Calculated properties

- Al3CuPd4La2 (P-4m2): r2SCAN elastic tensor component C11 132 GPa, elastic tensor component C12 76.5 GPa, elastic tensor component C13 96.8 GPa, elastic tensor component C33 129 GPa, elastic tensor component C44 28.0 GPa, elastic tensor component C66 10.2 GPa
- Ta2V2Mo3 (C2/m): r2SCAN elastic tensor component C44 61.9 GPa, elastic tensor component C55 64.9 GPa, elastic tensor component C66 94.7 GPa, elastic tensor component C15 -17.8 GPa, elastic tensor component C25 -16.9 GPa, elastic tensor component C35 28.8 GPa
- Zr2Hf3ScN6 (C2/m): r2SCAN elastic tensor component C46 -15.0 GPa
- AuMg4Ba (Pmma): r2SCAN elastic tensor component C44 23.0 GPa, elastic tensor component C55 14.1 GPa, elastic tensor component C66 31.7 GPa
- SnSiP3 (Pnma): r2SCAN elastic tensor component C11 123 GPa, elastic tensor component C12 27.3 GPa, elastic tensor component C13 24.4 GPa, elastic tensor component C22 184 GPa, elastic tensor component C23 33.6 GPa, elastic tensor component C33 104 GPa
- Al3IrRhNiZr3 (P-6): r2SCAN elastic tensor component C11 244 GPa, elastic tensor component C12 95.7 GPa, elastic tensor component C13 144 GPa, elastic tensor component C33 194 GPa, elastic tensor component C44 95.7 GPa
- Cr2MnCoO6 (R3): r2SCAN+U and HSE06 elastic tensor component C15 -2.4 GPa
- YPdCuGe2 (I-4m2): r2SCAN elastic tensor component C11 179 GPa, elastic tensor component C12 64.0 GPa, elastic tensor component C13 99.4 GPa, elastic tensor component C33 186 GPa, elastic tensor component C44 56.0 GPa, elastic tensor component C66 42.6 GPa
- Ga3Rh2NiTi3 (P-62m): r2SCAN elastic tensor component C11 297 GPa, elastic tensor component C12 137 GPa, elastic tensor component C13 116 GPa, elastic tensor component C33 245 GPa, elastic tensor component C44 89.6 GPa
- C15H11AgCl3N5O3 (P-1): r2SCAN+rVV10 elastic tensor component C45 -5.1 GPa, elastic tensor component C46 -3.2 GPa, elastic tensor component C56 1.3 GPa
- attakolite (CaMnAl4SiO20P3H5): r2SCAN+U elastic tensor component C11 202 GPa, elastic tensor component C12 57.2 GPa, elastic tensor component C13 78.6 GPa, elastic tensor component C22 204 GPa, elastic tensor component C23 59.9 GPa, elastic tensor component C33 200 GPa
- Au4Zr (I4/m): r2SCAN elastic tensor component C11 183 GPa, elastic tensor component C12 139 GPa, elastic tensor component C13 146 GPa, elastic tensor component C33 185 GPa, elastic tensor component C44 53.1 GPa, elastic tensor component C66 49.6 GPa